Calculated properties

Task: estimate the r²SCAN result for tetragonal HfMgN2 (space group I41/amd) (at 300 K).
Answer: 100 × F_cubic/F_harmonic at classical thermal displacements 11, four-phonon scattering as a percentage of all scattering of heat-carrying phonons 11 and coherences' conductivity κC as a percentage of total lattice thermal conductivity 2

Q: What does r²SCAN+rVV10 give for orthorhombic BiSr3As (space group Pmmn) (at 300 K)?
A: The 100 × F_cubic/F_harmonic at classical thermal displacements is 19, the four-phonon scattering as a percentage of all scattering of heat-carrying phonons is 20 and the coherences' conductivity κC as a percentage of total lattice thermal conductivity is 18.

Task: estimate the r²SCAN result for monoclinic Y4C7 (space group P21/c) (at 300 K).
Answer: 100 × F_cubic/F_harmonic at classical thermal displacements 15, four-phonon scattering as a percentage of all scattering of heat-carrying phonons 7 and coherences' conductivity κC as a percentage of total lattice thermal conductivity 4

Q: What does r²SCAN give for orthorhombic Ca2BiO6As (space group Cmc21) (at 300 K)?
A: The 100 × F_cubic/F_harmonic at classical thermal displacements is 16, the four-phonon scattering as a percentage of all scattering of heat-carrying phonons is 13 and the coherences' conductivity κC as a percentage of total lattice thermal conductivity is 20.

Q: What does r²SCAN give for MgGa2TeO6 (space group C2/c) (at 300 K)?
A: The 100 × F_cubic/F_harmonic at classical thermal displacements is 16, the four-phonon scattering as a percentage of all scattering of heat-carrying phonons is 4 and the coherences' conductivity κC as a percentage of total lattice thermal conductivity is 5.

Q: What does r²SCAN+U give for orthorhombic VSnO4 (space group Cmmm) (at 300 K)?
A: The 100 × F_cubic/F_harmonic at classical thermal displacements is 13, the four-phonon scattering as a percentage of all scattering of heat-carrying phonons is 6 and the coherences' conductivity κC as a percentage of total lattice thermal conductivity is 2.

Task: estimate the r²SCAN result for LiNd2OsO6 (space group P21/c) (at 600 K).
Answer: 100 × F_cubic/F_harmonic at classical thermal displacements 22, four-phonon scattering as a percentage of all scattering of heat-carrying phonons 13 and coherences' conductivity κC as a percentage of total lattice thermal conductivity 25

Q: What does r²SCAN give for monoclinic CuGe2P3 (space group Cc) (at 600 K)?
A: The 100 × F_cubic/F_harmonic at classical thermal displacements is 22 and the four-phonon scattering as a percentage of all scattering of heat-carrying phonons is 17.

Task: estimate the r²SCAN result for rhombohedral Y3O3Se (space group R-3) (at 300 K).
Answer: 100 × F_cubic/F_harmonic at classical thermal displacements 15, four-phonon scattering as a percentage of all scattering of heat-carrying phonons 3 and coherences' conductivity κC as a percentage of total lattice thermal conductivity 3

Q: What does r²SCAN give for hexagonal Ru2B3 (space group P63/mmc) (at 300 K)?
A: The 100 × F_cubic/F_harmonic at classical thermal displacements is 13, the four-phonon scattering as a percentage of all scattering of heat-carrying phonons is 2 and the coherences' conductivity κC as a percentage of total lattice thermal conductivity is 0.00.

Q: What does r²SCAN give for Sr2PbZrO6 (space group P21/c) (at 300 K)?
A: The 100 × F_cubic/F_harmonic at classical thermal displacements is 16, the four-phonon scattering as a percentage of all scattering of heat-carrying phonons is 9 and the coherences' conductivity κC as a percentage of total lattice thermal conductivity is 12.

Q: What does r²SCAN+U give for monoclinic V2OF4 (space group C2/c) (at 300 K)?
A: The 100 × F_cubic/F_harmonic at classical thermal displacements is 18, the four-phonon scattering as a percentage of all scattering of heat-carrying phonons is 5 and the coherences' conductivity κC as a percentage of total lattice thermal conductivity is 5.

Q: What does r²SCAN+rVV10 give for defect chalcopyrite Al2HgTe4 (at 300 K)?
A: The 100 × F_cubic/F_harmonic at classical thermal displacements is 20, the four-phonon scattering as a percentage of all scattering of heat-carrying phonons is 14 and the coherences' conductivity κC as a percentage of total lattice thermal conductivity is 2.

Task: estimate the r²SCAN+rVV10 result for rhombohedral GeP2S6 (space group R3) (at 600 K).
Answer: 100 × F_cubic/F_harmonic at classical thermal displacements 22, four-phonon scattering as a percentage of all scattering of heat-carrying phonons 9 and coherences' conductivity κC as a percentage of total lattice thermal conductivity 5

Task: estimate the r²SCAN result for orthorhombic ReMg2LiN4 (space group Pmn21) (at 300 K).
Answer: 100 × F_cubic/F_harmonic at classical thermal displacements 15, four-phonon scattering as a percentage of all scattering of heat-carrying phonons 4 and coherences' conductivity κC as a percentage of total lattice thermal conductivity 2

Q: What does r²SCAN give for orthorhombic GaMgF5 (space group C2221) (at 300 K)?
A: The 100 × F_cubic/F_harmonic at classical thermal displacements is 19, the four-phonon scattering as a percentage of all scattering of heat-carrying phonons is 6 and the coherences' conductivity κC as a percentage of total lattice thermal conductivity is 8.